DFT results

Formula & Space group & Functional & Bulk modulus [GPa] \\
\hline
sodium silver gallium telluride (NaAgGa2Te4) & #121 & DFT-PBEsol & 37 \\
intermetallic Ni9Zn2Ga & #123 & DFT-r2SCAN & 196 \\
C16H28N6O18P4Zn2 & #2 & r²SCAN+rVV10 & 30 \\
V4GeC2S & #187 & DFT-r2SCAN & 199 \\
tantalum niobium vanadium selenide (TaNb2VSe8) & #160 & r²SCAN+rVV10 & 45 \\
potassium tantalum niobium oxide (K3Ta2NbO9) & #65 & DFT-PBEsol & 199 \\
titanium tin oxide (Ti2Sn3O10) & #35 & DFT-r2SCAN & 218 \\
intermetallic LaMgAuIn & #216 & DFT-r2SCAN & 64 \\
Mn4C & Pm-3m & DFT-r2SCAN & 102 \\
SnGeTe3 & #162 & r²SCAN+rVV10 & 28 \\
In2TeSe2 & #12 & r²SCAN+rVV10 & 26 \\
TmPt2 & Fd-3m & DFT-r2SCAN & 187 \\